When LaZnSn in P63/mmc is calculated with a learned potential, harmonic, on a structure that the potential relaxed and DFT didn't, the ω$_{upper}$/ω$_{lower}$ of the lowest phonon gap (MLIP, 1 if none) is 1.2, the vibrational zero-point energy calculated with a machine learning force field is 21.7 meV/atom and the MLIP vibrational entropy S$_{vib}$ at 298 K is 128.4 J/(mol K). We ran r²SCAN, harmonic on LuAuSi in P$\bar{6}$m2 and found that its r2SCAN first phonon gap ω$_{top}$/ω$_{bottom}$ (no gap = 1) is 1.22, its E$_{ZPE}$ (r2SCAN) is 28.9 meV/atom and its DFT (r2SCAN) vibrational entropy at T = 298 K is 114.3 J/(mol K). We ran PBEsol on wurtzite boron phosphide (BP) (at 16 gigapascals) and found that its lowest Γ-point phonon frequency excluding acoustic modes (imaginary reported as negative) is 201.6 1/cm, its mean coefficient of linear thermal expansion at T = 300 K is 1.665 ×10⁻⁶ K⁻¹, its α$_{⊥c}$(300 K) is 1.595 ×10⁻⁶ K⁻¹, its CTE ∥ c at 300 K is 1.806 ×10⁻⁶ K⁻¹, its mode-averaged Grüneisen parameter at T = 300 K is 0.533 and its isobaric heat capacity C$_p$ at T = 300 K is 27.40 J/(mol K). In the lab, BP (F-43m) at ambient pressure shows a linear thermal expansion coefficient of 2.9 10⁻⁶/K (293 K) and a heat capacity of 29.6 J/(mol K) (300 K). In the lab, BP (zincblende, F-43m) at ambient pressure shows a linear thermal expansion coefficient of 3.65 10⁻⁶/K. We ran PBEsol, harmonic, at constant volume on YFe4Pt2 in P42/mnm and found that its PBEsol harmonic phonon heat capacity C$_V$ at 298 K is 165.2 J/(mol K).